Formula; Space group; Method; MCA energy [meV per magnetic atom]; Magnetic anisotropy field HK [T]; Magnetic hardness parameter κ; Theoretical limit of the magnetic energy product (BH)_max [kJ/m³]; Spin-only saturation magnetization μ₀M_s [T]
FeIr2Ni4; C2/m, no. 12; r²SCAN with spin–orbit coupling; 1.0; 25; 3.54; 200; 1.00